First-principles data

compound; symmetry; functional; formation energy [eV/atom]
Al5 As2 Ga2 In3 Sb8; P1; r²SCAN; -0.30
Sc2MgRu; P4/mmm; r²SCAN; -0.42